Simulation summary

1. Ag2Cu3 [Fmmm]: PBEsol volume of the conventional unit cell 270.8 Å³, number of atoms in the cell 20
2. BaAu2GaAl [P4/nmm]: MACE-MPA-0 (machine-learned potential) volume of the unit cell 235.4 Å³, number of formula units Z 2, volume per atom 23.54 Å³
3. CsPbF3 [R3c]: r2SCAN conventional cell volume (hexagonal axes, 30 atoms) 662.4 Å³, volume per atom 22.08 Å³
4. tetragonal BaTiO3: r2SCAN volume of the conventional unit cell (5 atoms) 64.90 Å³
5. NiPtAl12 [P-1]: HSE06 conventional cell volume (14 atoms) 214.4 Å³
6. BaSrHfZrO6 [Cm]: SevenNet-l3i5 (machine-learned potential) unit cell volume 292.9 Å³, number of formula units Z 2
7. ordered Hf0.5Zr0.5N [P4/mmm]: LDA unit-cell volume (4 atoms) 45.43 Å³
8. B6NP5 [Pmm2]: r2SCAN+D3(BJ)-ATM volume of the conventional unit cell (12 atoms) 127.1 Å³
9. Au6Cu [P4/mmm]: LDA unit-cell volume 122.0 Å³, number of atoms in the cell 7, volume per atom 17.43 Å³
10. ScGaN2 [R3m]: MACE-MPA-0 (machine-learned potential) unit cell volume (hexagonal axes, 12 atoms) 158.7 Å³
11. Pb2Bi2S3Po2 [P-3m1]: optB88-vdW unit cell volume (Z = 1) 274.7 Å³
12. CuAu-type NiPt: r2SCAN cell volume V 26.44 Å³, number of atoms in the cell 2, volume per atom 13.22 Å³
13. NaVMoO6 [P1]: r2SCAN+rVV10 unit cell volume (9 atoms) 107.9 Å³
14. defect chalcopyrite HgAl2S4: PBEsol unit-cell volume (14 atoms) 309.8 Å³, volume per atom 22.13 Å³
15. monoclinic BaBiO3 [C2/m]: r2SCAN unit cell volume 332.3 Å³, number of atoms in the cell 20
16. Ag3TeSeS2F [Cm]: SevenNet-0 (machine-learned potential) conventional cell volume (16 atoms) 390.3 Å³, volume per atom 24.39 Å³